* monoclinic PbCo(SeO4)2 in C2/m, no. 12: r²SCAN+U convex hull distance ΔE_hull 16 meV atom⁻¹, ρ 5.32 g/cm^3, spin-orbit-corrected formation energy per atom -1.032 eV/atom
* cubic CuBr (110)/tetragonal CuInS2 (110) heterostructure: HSE06 (remark: this method missed its lab check) ΔE_v (CuBr relative to CuInS2) -0.51 eV
* monoclinic CaMnF6 (100) in C2/m, no. 12, 7.8 Å thick layer: optPBE-vdW largest local magnetic moment (spin contribution) 2.645 Bohr magnetons
* monoclinic Cs3SnS3 in C2/c, no. 15, Mössbauer signal from 119Sn nuclei: r²SCAN+rVV10 isomer shift at Sn nuclei (CaSnO3 or SnO2 standard) 1.52 mm/s, nuclear quadrupole splitting of Sn 0.37 mm/s, electric field gradient V_zz at Sn -4.26 ×10²¹ V/m², asymmetry parameter of the electric field gradient at Sn 0.50
* orthorhombic La2PdZn3 in Pmm2, no. 25, point defect V_Zn^{0}, Wyckoff 1d, x = 0.5, y = 0.5, z = 0.15, zinc-rich growth conditions: r2SCAN defect formation energy without geometry optimisation 1.06 eV, ΔM_net 0.0 Bohr magnetons
* rhombohedral Ru4GaGe3 in R3, no. 146: r²SCAN+rVV10 ρ 10.23 g/cm^3, energy above the convex hull of competing phases 8 meV atom⁻¹, cohesive energy (E_coh) 5.55 eV/atom, DOS at the Fermi level 0.37 per eV per atom
* LaNiRhSb2 in P4/nmm: r2SCAN mean Bader basin volume V_Bader of La 22.1 Å³, mean Bader basin volume V_Bader of Ni 15.3 Å³, mean Bader basin volume V_Bader of Rh 20.3 Å³, mean Bader basin volume V_Bader of Sb 23.4 Å³
* trigonal Mg7In2 in P-31m, no. 162: r2SCAN bulk modulus 43 GPa
* monoclinic Sn4S2SeTe in Cm, no. 8: optB86b-vdW theoretical band-gap energy 0.00 eV
* orthorhombic lead hexafluorozirconate (PbZrF6) in Cmme, no. 67, (110) facet, terminated by 2 F over F, from the bulk band edges: r2SCAN surface EA 3.00 eV
* tetragonal CoCrWO6 in P4_2nm, no. 102: r²SCAN+U shifted to the HSE06 gap refractive index at 589 nm (E ⊥ c) 2.62, n_c(589 nm) 2.77
* monoclinic LiMnP2S6 in C2, no. 5: r²SCAN+rVV10 effective hole mass parallel to b 1.3 mₑ, effective hole mass along a direction tilted 5° from the normal to the a–b plane 1.7 mₑ, hole effective mass at 5° from the a axis 4.5 mₑ
* triclinic MgCr3(SO4)6 in P1, no. 1: r²SCAN+U average volume per atom 12.8 A^3/atom
* monoclinic Zn3GeTe2F6 in C2, no. 5: r2SCAN electric field gradient V_zz at Ge -5.88 ×10²¹ V/m², asymmetry parameter of the electric field gradient at Ge 0.20, Ge NQCC (absolute value) 27.9 MHz, maximum germanium nuclear quadrupole resonance (NQR) frequency 4.63 MHz, electric field gradient V_zz at Te 7.62 ×10²¹ V/m², asymmetry parameter of the electric field gradient at Te 0.36
* cubic Ti6RhPd in Pm-3, no. 200: LDA (remark: doubtful: the average over energy may be far from the value at the Fermi level itself, and can even change the other way) density of states within about 0.2 eV of the Fermi energy 1.470 states/eV per atom
* monoclinic Y3RhCu3 in C2/m, no. 12: r2SCAN unscreened free-carrier plasma energy ħω_p 3.19 eV, minimum principal-axis bare plasma energy ħω_p,min 2.49 eV, lowest plasmon frequency 12.62 eV, −Re(ε)/Im(ε) at a wavelength of 633 nm 0.25, fraction of incident sunlight absorbed by an opaque specimen 40 %, luminous transmittance of a 10 nm thick film 29 %
* monoclinic Bi3SbSe6 in P2_1/m, no. 11: HSE06+SOC undoped Seebeck coefficient at 600 K -422 μV/K, undoped Seebeck coefficient at 900 K -292 μV/K
* triclinic C18H10Cl2N4O4 in P-1, no. 2: r²SCAN+rVV10 electron density-of-states effective mass 2.5 mₑ, effective DOS N_c (T = 300 K) 9.9e+19 per cm³, energy separation to the next conduction band 0.05 eV, m_h* 4.7 mₑ, density of states effective mass of holes 6.5 mₑ, valence-band effective DOS at 300 K 4.2e+20 per cm³
* rhombohedral Tl3Pu3HfTe8 in R-3m, no. 166: r²SCAN+rVV10 magnetic moment 0.00 μB per atom
* orthorhombic Y2IrGe6 in Cmce, no. 64: r2SCAN DOS at E_F with SOC 0.21 per eV per atom
* rhombohedral Rb2Ag2HgCl6 in R-3m, no. 166: r²SCAN+rVV10 3p orbital population per Cl atom (occupied states) 5.7, mean energy of the filled chlorine 3p states measured from the valence band edge -2.17 eV
* orthorhombic ZrAu3 in Pmmn, no. 59: PBEsol Debye temperature Θ_D from the average sound velocity 238.8 K
* LaLuCu2O2Se2 in P4mm, -1% biaxial strain in the (100) plane: r²SCAN+D4 static dielectric constant κ 19.0
* tetragonal LaMgPd2Ga in I-4m2, no. 119: r2SCAN electric field gradient V_zz at La 8.74 ×10²¹ V/m², asymmetry parameter of the electric field gradient at La 0.00, La NQCC (absolute value) 43.5 MHz, maximum lanthanum nuclear quadrupole resonance (NQR) frequency 9.33 MHz, electric field gradient V_zz at Mg 0.07 ×10²¹ V/m², asymmetry parameter of the electric field gradient at Mg 0.00
* hexagonal Hf3Ti2In3 in P6_3/mcm, no. 193: r2SCAN magnetic moment 0.00 μB per atom
* monoclinic ZnMnGa4Se8 in C2, no. 5, at T = 300 K: r²SCAN+rVV10 median free path ℓ of the phonons that carry heat 96 nm, κ-weighted median phonon speed 2.0 km/s, τ_median of heat-conducting phonons 45 ps
* PdS2 monolayer in contact with Co (0001): r²SCAN+rVV10 (remark: the sheet didn't stay whole) energy per unit area to separate the interface into unrelaxed slabs 2.19 J/m^2, equilibrium interlayer distance d_eq 1.94 angstrom, WF of the contact 5.12 eV, E_vac(with sheet) − E_vac(without sheet) 0.171 eV
* rhombohedral cesium hexafluorouranate(V) (CsUF6) in R-3, no. 148: r2SCAN (remark: doubtful) second-order elastic constant C44 2.74 GPa, Hill-averaged Poisson ratio 0.308, aggregate compressional wave velocity V_P 2.208 km/s, speed of sound (shear waves, polycrystal) 1.164 km/s, Debye temperature Θ_D from the average sound velocity 145.4 K
* Fm-3m KCl(100) on R-3m CuRhO2(01-12): r²SCAN+rVV10 work of separation (WoS) 0.680 J/m^2, minimum interfacial distance 2.53 angstrom, interface dipole (ID) -1.77 eV
* orthorhombic Ni6FeSb in Cmmm, no. 65: LDA density of states within about 0.2 eV of the Fermi energy 0.976 states/eV per atom, spin polarisation in the vicinity of the Fermi level -28.78 %, largest local magnetic moment (spin contribution) 2.706 Bohr magnetons
* trigonal FeAl2F9 in P-3m1, no. 164: r²SCAN+U elastic stiffness C11 215 GPa, elastic stiffness C12 69.1 GPa, elastic stiffness C13 99.3 GPa, elastic stiffness C33 189 GPa, elastic stiffness C44 103 GPa, elastic stiffness C14 -42.2 GPa
* NaPd3O4 in Pm-3n: r2SCAN reflectivity (450 nm) 34 %, reflectivity (550 nm) 42 %, reflectivity (633 nm) 37 %, reflectivity (650 nm) 37 %